DFT results

r2SCAN with HSE06 band edges gives sulfur on the germanium site in In₂GeS₄ (space group #62) (in the growth that favours it most) (remark: further charges may be stable) a ΔH_f (E_F = E_VBM + E_g/2) of 1.98 eV.

r²SCAN predicts that Y₂Mn₂GeSiC (space group #8) has a main component V_zz of the EFG tensor at C of -2.10 ×10²¹ V/m² and an EFG asymmetry parameter η at the C site of 0.22.

PBEsol predicts that Ga5Al2P4As3 (space group R3m) has a harmonic average of the effective mass of holes over crystal directions of 0.200 m₀, a G_H of 46.73 GPa, a modulus of elasticity (Hill average) of 117.0 GPa, an elastic stiffness c11 of 149.2 GPa and an elastic stiffness c12 of 47.45 GPa.

r²SCAN gives NiPt₂Cu₅ (space group #55) a net magnetic moment μ of 0.10 Bohr magnetons per atom.

HSE06 gives MgAg2Al2 (space group C2/m) (+3.6% biaxial strain in the (001) plane) (remark: doubtful) an E(ε) − E(0) of 17.47 meV per atom.

r²SCAN predicts that Y₃NiAl₃Ge₂ (space group #189) has a magnitude of e²qQ/h at the Ge site of 49.6 MHz and a highest-frequency Ge NQR line of 8.27 MHz.

r²SCAN gives FeRh₁₂B₆ (space group #204) a μ_0M_s of 0.41 T and a spin polarization at E_F of -26 %.

r²SCAN gives Ti₂MgZnGa₂ (space group #164) (2 + 2 superlattice) a N(E) within ~0.4 eV of E_F of 0.513 states/eV per atom, a G_H of 73.37 GPa, a modulus of elasticity (Hill average) of 178.6 GPa, a ν_VRH of 0.217, a polycrystalline longitudinal elastic wave velocity v_l of 6.009 km s⁻¹ and a polycrystalline transverse sound velocity of 3.612 km s⁻¹.

r2SCAN-L gives TeCl₄ (space group #15) an a-axis length of 17.109 Å, a b lattice parameter of 10.595 Å, a c-axis lattice parameter of 15.326 Å and an angle β between lattice vectors a and c of 116.81 deg.

PBEsol+DMFT gives LaY₂Co₂B₂O₃ (space group #139) (+1% biaxial strain in the (001) plane, other dimensions held) a largest lasting magnetic moment of any d shell in the paramagnetic regime of 0.078 Bohr magnetons, a largest instantaneous d-shell magnetic moment of 1.344 Bohr magnetons and a quasiparticle mass renormalization of 1.108.

r2SCAN+U+rVV10 gives NaCdVCl6 (space group P-31c) an E_hull of 7 meV per atom and a ρ_calc of 3.11 g/cc.

r²SCAN gives Cu₄Al₃ (space group #148) a formation energy per atom of -0.21 eV per atom.